DFT results

Within PET-OMat-S (machine-learned potential), palladium incorporated on the gold sublattice in Ba₄SrAu (P2₁/m) (1-in-4 replacement) is found to have a substitution energy E_sub of 0.34 eV.
Li4GaF7 (F-43m) was studied in r2SCAN, where its E above hull equals 39 meV per atom, its cohesive energy Ec equals 4.34 eV atom⁻¹ and its ρ equals 2.77 g/cm3.
Within r2SCAN, Cs₃SrHg₂F₉ (P3̄m1) is found to have a mean atoms-in-molecules (AIM) basin volume for Cs of 34.7 Å3, a mean atoms-in-molecules (AIM) basin volume for Sr of 16.2 Å3, a mean atoms-in-molecules (AIM) basin volume for Hg of 17.7 Å3 and a mean atoms-in-molecules (AIM) basin volume for F of 16.1 Å3.
Within rev-vdW-DF2, zircon-type cerium vanadate is found to have a G_iso of 41.3 GPa, a polycrystalline elastic modulus E of 111 GPa, a polycrystalline Poisson's ratio ν of 0.339, a c11 of 207 GPa, a c12 of 32.2 GPa and a c13 of 73.1 GPa.
Within r2SCAN+rVV10, TlPbSnBr₅ (C2/c) is found to have an atomic volume of 36.9 Å^3/atom.
MgLu₃O (Pmmm) was studied in rMS-RPBEl, where its enthalpy of formation equals -0.99 eV atom⁻¹.
TlTi₃S₆ (C2/m) was studied in r2SCAN, where its enthalpy of formation equals -1.35 eV atom⁻¹.
C₅H₄AgF₃N₂O₃S (C2/c) was studied in r2SCAN+rVV10, where its principal component of the electric field gradient at the silver site equals -16.1 ×10²¹ V/m², its quadrupole asymmetry parameter for silver equals 0.41, its principal component of the electric field gradient at the sulfur site equals 2.31 ×10²¹ V/m², its quadrupole asymmetry parameter for sulfur equals 0.62, its absolute value of eQV_zz/h at the sulfur nucleus equals 3.87 MHz and its max. NQR freq. (S) equals 2.06 MHz.
Mg₁₄ZnSi (Amm2) was studied in r2SCAN, where its Im ε_inter at ħω = 0.5 eV equals 171, its Im ε_inter at ħω = 0.75 eV equals 125, its Im ε_inter at ħω = 1 eV equals 83, its Im ε_inter at ħω = 1.25 eV equals 52, its Im ε_inter at ħω = 1.5 eV equals 31 and its Im ε_inter at ħω = 2 eV equals 15.
Pd₇Cu (Fm3̄m) was studied in LDA (VWN), where its average DOS within approximately ±0.2 eV of the Fermi level equals 1.636 states/eV per atom.
Sc₃InS₆ (R3) was studied in r2SCAN (remark: signs depend on the cell's orientation), where its piezoelectric coefficient d11 equals 1.1 pC/N, its piezoelectric coefficient d14 equals -1.4 pC/N, its piezoelectric coefficient d15 equals 3.2 pC/N, its piezoelectric coefficient d22 equals 0.8 pC/N, its piezoelectric coefficient d31 equals 1.6 pC/N and its piezoelectric coefficient d33 equals -2.2 pC/N.
Within r2SCAN, Pd₆GeSb (P4/mmm) is found to have a principal component of the electric field gradient at the germanium site of -1.19 ×10²¹ V/m², a quadrupole asymmetry parameter for germanium of 0.00, an absolute value of eQV_zz/h at the germanium nucleus of 5.65 MHz, a max. NQR freq. (Ge) of 0.942 MHz, a principal component of the electric field gradient at the antimony site of 3.42 ×10²¹ V/m² and a quadrupole asymmetry parameter for antimony of 0.00.
Within r2SCAN, Ba₄Ag₃Zn (Pmm2) is found to have a plasma frequency of 3.07 eV, an rms Fermi velocity ⟨v_F²⟩^(1/2) of 4.10 ×10⁵ m/s, a ρ0 × λ of 23.0 ×10⁻¹⁶ Ω m², a minimum plasma frequency of 2.20 eV, a largest principal plasma frequency of 3.78 eV and a resistivity × MFP along the best axis of 16.1 ×10⁻¹⁶ Ω m².
Within r2SCAN+rVV10, Ba2MnTe3 (Pnma) is found to have a me* of 0.58 m_0.
Within r2SCAN, the (110) surface of Cd31SnSe24S8 (Cm) is found to have a γ_surf of 0.29 J m-2.
A neutral V vacancy (next to 3 S and 3 Se) in WVS3Se (P3m1) (36-atom cell) was studied in PBEsol+DMFT, where its largest lasting magnetic moment of any d shell in the paramagnetic regime equals 0.501 μB and its largest instantaneous d-electron local moment equals 1.813 μB.
Within r2SCAN, K₂MgOs₃O₁₂ (R3̄m) is found to have an atomic volume of 14.8 Å^3/atom.
BaCdBiH (P4/nmm) was studied in rev-vdW-DF2, where its 589 nm reflectivity equals 50.40 %, its index of refraction n for 589 nm light equals 4.786, its optical extinction coefficient at a wavelength of 589 nm equals 2.263, its index of refraction n for 193 nm light equals 0.817 and its optical extinction coefficient at a wavelength of 193 nm equals 1.587.
Ga3O3(PO4) (R3m) was studied in derived from HSE06, and from the study of self-trapping (r2SCAN+rVV10, with the carrier's self-interaction removed), with any spin-orbit correction, where its calculated energy gap, corrected for any spin-orbit coupling, minus the depth of the self-trapped hole (STH) state measured from the VBM equals 3.22 eV.
BaSb (P-6m2) was studied in r2SCAN, where its refractive index for light polarized perpendicular to the c axis equals 2.554 and its n (E ∥ c) equals 4.166.
Hole carriers in zirconium tritelluride (P2₁/m) was studied in r2SCAN + SOC (remark: The undoped crystal's own electrons and holes change the coefficient by 10 μV/K or more up to 10²¹ per cm³ at 300 K, up to 10²¹ at 600 K and up to 10²¹ at 900 K, and the second set's often at heavier doping and lower temperature too. Those values, of which some even have their sign reversed, hang on the overlap, and on giving electrons and holes the same relaxation time. r2SCAN can close a real gap. HSE06 gives these bands no gap), where its thermoelectric power at 300 K and a carrier density of 1e+18 cm⁻³ equals -19 uV/K, its thermoelectric power at 300 K and a carrier density of 1e+19 cm⁻³ equals -19 uV/K, its thermoelectric power at 300 K and a carrier density of 1e+20 cm⁻³ equals -20 uV/K and its thermoelectric power at 300 K and a carrier density of 1e+21 cm⁻³ equals -32 uV/K.
Within r2SCAN+rVV10, KErIn₂I₆ (R3) is found to have a me* of 2.10 m_0.
a Fm3̄m TaN(100)/R3̄m RbLuS₂(101̄4) stack was studied in r2SCAN+rVV10 with HSE06 band edges (remark: this method failed a lab check: a barrier's change between two metals on one substrate), where its electron injection barrier equals 0.908 eV and its hole injection barrier equals 2.32 eV.
Hole carriers in BaAgRhF₆ (P312) was studied in HSE06 + SOC (remark: The holes are so heavy that they may hop rather than move in bands, which the calculation assumes), where its thermoelectric power at 300 K and a carrier density of 1e+18 cm⁻³ equals 849 uV/K, its thermoelectric power at 300 K and a carrier density of 1e+19 cm⁻³ equals 651 uV/K, its thermoelectric power at 300 K and a carrier density of 1e+20 cm⁻³ equals 452 uV/K and its thermoelectric power at 300 K and a carrier density of 1e+21 cm⁻³ equals 252 uV/K.
Within HSE06 + SOC, hole carriers in Ba₃Sc₂TeO₉ (P6₃mc) is found to have a thermoelectric power at 300 K and a carrier density of 1e+18 cm⁻³ of 603 uV/K, a thermoelectric power at 300 K and a carrier density of 1e+19 cm⁻³ of 407 uV/K, a thermoelectric power at 300 K and a carrier density of 1e+20 cm⁻³ of 230 uV/K and a thermoelectric power at 300 K and a carrier density of 1e+21 cm⁻³ of 120 uV/K.
Within r2SCAN, Mg₄Pd₂PtAg (R3̄m) is found to have a partial DOS of Pd 4d states at EF per eV and Pd atom of 0.16, a partial DOS of Pt 5d states at EF per eV and Pt atom of 0.21 and a partial DOS of Ag 4d states at EF per eV and Ag atom of 0.039.
BaNi4Bi12 (Im-3) was studied in r2SCAN+rVV10, where its Bi 6p electron count per atom (filled states) equals 3.3 and its occupied Bi 6p band center relative to the Fermi level equals -3.00 eV.
Within r2SCAN, EuMn2P2 (P-3m1) is found to have a plasma frequency of 1.46 eV, an rms Fermi velocity ⟨v_F²⟩^(1/2) of 2.16 ×10⁵ m/s, a ρ0 × λ of 55.5 ×10⁻¹⁶ Ω m², a minimum plasma frequency of 0.40 eV, a largest principal plasma frequency of 1.76 eV and a resistivity × MFP along the best axis of 38.2 ×10⁻¹⁶ Ω m².
Within r2SCAN+rVV10, AlB₂N₃ (C2/m) (under 1 GPa pressure) is found to have an atomic volume of 10.0 Å^3/atom.
Within r2SCAN, K₃RhV₂O₈ (P3̄m1) is found to have an E above hull of 8 meV per atom, a cohesive energy Ec of 5.07 eV atom⁻¹ and a ρ of 3.69 g/cm3.
Within r2SCAN+D3(BJ), the (010) surface of YBiO4 (C2/c) (11.0 Å film) is found to have a γ_surf of 1.62 J m-2.
Ti₅Ni₂Zn₄ (Pbam) was studied in r2SCAN, where its partial DOS of Ti 3d states at EF per eV and Ti atom equals 0.98, its partial DOS of Ni 3d states at EF per eV and Ni atom equals 0.40 and its partial DOS of Zn 3d states at EF per eV and Zn atom equals 0.016.